Calculated properties

formula; case; functional; m_h* (harmonic average over directions) [m0]
rhombohedral Al₄C₃; at a pressure of 5 GPa; DFT (PBE); 0.740